{"formula": "Fe31 Sr1", "sg": "Fm-3m", "xc": "r2SCAN, harmonic, at constant volume", "harmonic vibrational heat capacity at 298 K calculated with r2SCAN [J/(mol K)]": 736}
{"formula": "O6 Rb1 Ta1 Te1", "sg": "Imma", "xc": "r2SCAN, harmonic, at constant volume", "harmonic vibrational heat capacity at 298 K calculated with r2SCAN [J/(mol K)]": 170.1}
{"formula": "S1 Sb2 Sc3", "sg": "P-3m1", "xc": "r2SCAN, harmonic, at constant volume", "harmonic vibrational heat capacity at 298 K calculated with r2SCAN [J/(mol K)]": 140.4}
{"formula": "Sc6CN2", "sg": "C2/m", "case": "element: Sc", "xc": "r2SCAN, harmonic, at constant volume", "harmonic vibrational heat capacity at 298 K calculated with r2SCAN [J/(mol K)]": 184.5}
{"formula": "O1 Ti3 Zn2", "sg": "P4_132", "xc": "r2SCAN, harmonic, at constant volume", "harmonic vibrational heat capacity at 298 K calculated with r2SCAN [J/(mol K)]": 131.4}
{"formula": "La3 O6 Pb1", "sg": "R-3", "case": "element: Pb", "xc": "r2SCAN, harmonic, at constant volume", "harmonic vibrational heat capacity at 298 K calculated with r2SCAN [J/(mol K)]": 216}
{"formula": "Cr3 F10 H1 Li13 Mn2 Si10", "sg": "P4mm", "xc": "r2SCAN, harmonic, at constant volume", "harmonic vibrational heat capacity at 298 K calculated with r2SCAN [J/(mol K)]": 784}
{"formula": "aluminate sodalite Ca4Al6O12Te", "xc": "r2SCAN, harmonic, at constant volume", "harmonic vibrational heat capacity at 298 K calculated with r2SCAN [J/(mol K)]": 407}